According to r2SCAN, Ca6Pd5Au [Immm] has an Im ε_inter at ħω = 0.5 eV of 21, an Im ε_inter at ħω = 0.75 eV of 40, an Im ε_inter at ħω = 1 eV of 58, an Im ε_inter at ħω = 1.25 eV of 42, an Im ε_inter at ħω = 1.5 eV of 20 and an Im ε_inter at ħω = 2 eV of 7.4. According to r²SCAN+rVV10, orthorhombic TlHgSbTe3 [Cmc21, #36] has a 6s-projected electron count per Tl site in the occupied bands of 1.9, an occupied Tl 6s band center relative to the valence band maximum of -5.16 eV, a 6p-projected electron count per Tl site in the occupied bands of 1.2, a 5d-projected electron count per Hg site in the occupied bands of 9.9, an occupied Hg 5d band center relative to the valence band maximum of -7.22 eV and a 5s-projected electron count per Sb site in the occupied bands of 1.9. At the r²SCAN with hybrid band edges level, a-Si2Y2O7/GaN (remark: a learned potential made the glass; this method failed a lab check: barrier for electrons) shows a CBO (Si2Y2O7 minus GaN) of 2.62 eV. At the BEEF-vdW level, HfZrPt2S6Se2 [Cm] shows a calculated band gap E_g of 0.72 eV. At the HSE06 level, Rb2LaPuSe4 [P2/m] shows a calculated lowest direct bandgap of 2.17 eV. According to r2SCAN, LiCa2Al [Fm-3m] has a CIELAB lightness L* of 70, an a* value of 2, a color parameter b* of -12 and a C* of 12. According to r2SCAN, hexagonal intermetallic CoRu7 [P-6m2, #187] has an electric field gradient V_zz at Co of -1.29 ×10²¹ V/m², a η_Q(Co) of 0.20, a magnitude of C_Q(Co) of 13.1 MHz and a highest-frequency Co NQR line of 2.80 MHz. At the r²SCAN with HSE06 band edges level, interstitial As in monoclinic TiAs2O7 [C2/c, #15] (at the chemical potential limit most favorable to the defect) (remark: further charges may be stable) shows a formation energy with the Fermi level at midgap of 1.40 eV. At the r2SCAN level, orthorhombic LiSrBS3 [Pnma, #62] shows an E_form of -1.45 eV/atom. At the r2SCAN level, cubic intermetallic ZrRhZnAl [F-43m, #216] shows an Im ε_inter at ħω = 3 eV of 16 and an Im ε_inter at ħω = 5 eV of 13. According to r²SCAN shifted to the HSE06 gap, orthorhombic RuSeS [Pmn21, #31] has a long-wavelength refractive index of 3.72, an electronic dielectric constant of 13.8, a n at 589 nm of 4.59, a long-wavelength refractive-index anisotropy of 0.283, a refractive-index anisotropy at 589 nm of 0.770 and an absorption threshold for vertical transitions at α = 1 μm⁻¹ of 2.11 eV. At the LDA level, a 2D form of monoclinic HfZrS2Se2 [P21/m, #11] (2 ML) (remark: doubtful: the k-points may have missed a band edge, or a crossing of bands) shows a calculated band gap E_g of 0.52 eV.